DFT results

formula	functional	remark	result
RuP$_2$(001) on CuGaS$_2$(101)	r²SCAN+rVV10	-	work of separation 1.51 J/m²; shortest distance across 2.26 Å; interface dipole 0.0844 eV
CoPt(101) on TiSb$_2$(112)	r²SCAN+rVV10	-	work of separation 2.83 J/m²; shortest distance across 2.55 Å; contact potential 0.46 eV
HfC(100) on Ti$_2$AlC(0001)	r²SCAN+rVV10	-	work of separation 3.27 J/m²; shortest distance across 2.28 Å; contact potential -0.686 eV
P21/m ZrTe3(001) on P63/mmc BaAgP(10-10)	r²SCAN+rVV10	this method failed a lab check: work of separation	work of separation 0.589 J/m²
KYS$_2$(10$\bar{1}$4) on NaCl(100)	r²SCAN+rVV10	-	work of separation 0.241 J/m²; shortest distance across 2.97 Å; interface dipole 0.0895 eV
Na(110) on NbAs$_2$(20$\bar{1}$), lattice match 2	r²SCAN+rVV10	-	work of separation 1.46 J/m²; shortest distance across 2.82 Å; contact potential -2.17 eV
P-3m1 NiTe2(0001) on Im-3m W(110), fit 3	r²SCAN+rVV10	-	work of separation 2.40 J/m²; shortest distance across 2.67 Å; contact potential -0.399 eV
Fm-3m Au(111) on F-43m GaP(111)B	r²SCAN+rVV10	this method failed a lab check: work of separation	work of separation 1.69 J/m²
P6/mmm NbAu2(11-20) on Pnma CoB(210)	r²SCAN+rVV10	-	work of separation 3.81 J/m²; shortest distance across 2.18 Å; contact potential 0.01 eV
P4/nmm BiOF(001) on F-43m GaAs(100)	r²SCAN+rVV10	-	work of separation 0.363 J/m²; shortest distance across 2.14 Å; interface dipole -1.10 eV
ScSi(010) on Y$_4$C$_5$(100)	r²SCAN+rVV10	-	work of separation 1.35 J/m²; shortest distance across 2.36 Å; contact potential -0.81 eV
Au(111) on top of YF$_3$(111)	r²SCAN+rVV10	this method failed a lab check: a work of adhesion's change between two substrates	work of separation 0.49 J/m²; work of adhesion (at most twice the metal's surface energy) 0.49 J/m²; contact angle 127 degrees
SiO$_2$(001) (P4$_1$2$_1$2) on cubic C(100)	r²SCAN+rVV10	-	work of separation 3.28 J/m²; shortest distance across 1.40 Å; interface dipole 1.15 eV
Al(111) on TmIn$_3$(111)	r²SCAN+rVV10	-	work of separation 1.50 J/m²; shortest distance across 2.78 Å; contact potential -0.0662 eV
RuAl(110) on PaN(110)	r²SCAN+rVV10	-	work of separation 3.55 J/m²; shortest distance across 2.27 Å; contact potential 2.02 eV
LiBr(100) on CaGa$_4$O$_7$(110)	r²SCAN+rVV10	-	work of separation 1.01 J/m²; shortest distance across 1.80 Å; interface dipole 0.152 eV